{"compound": "KAmO4", "space_group": "C2/c", "method": "DFT (r2SCAN)", "unit cell volume [Å³]": 372.0, "number of atoms in the cell": 24}
{"compound": "SrAg2AlGe", "space_group": "Imm2", "method": "PET-OMat-S (machine-learned potential)", "unit cell volume [Å³]": 222.3, "number of atoms in the cell": 10, "volume per atom [Å³]": 22.23}
{"compound": "niobium vanadium phosphide NbV2P", "space_group": "Cmcm", "method": "DFT (r2SCAN)", "unit cell volume (16 atoms) [Å³]": 223.8}
{"compound": "NaCl-type TmAs", "method": "hybrid DFT (HSE06)", "unit cell volume (8 atoms) [Å³]": 187.4}
{"compound": "La-Mg compound La3Mg", "space_group": "Pm-3m", "method": "DFT-PBEsol", "unit cell volume (Z = 1) [Å³]": 126.8}
{"compound": "cadmium zinc sulfide CdZn3S4", "space_group": "P-43m", "method": "DFT (r2SCAN)", "unit cell volume [Å³]": 167.4, "number of formula units Z": 1, "volume per atom [Å³]": 20.92}
{"compound": "HfTeS", "space_group": "P3m1", "method": "optB86b-vdW", "unit cell volume [Å³]": 78.03, "number of formula units Z": 1, "volume per atom [Å³]": 26.01}
{"compound": "Cd3STe2", "space_group": "I4/mmm", "method": "DFT-PBE", "unit cell volume [Å³]": 316.4, "number of formula units Z": 2}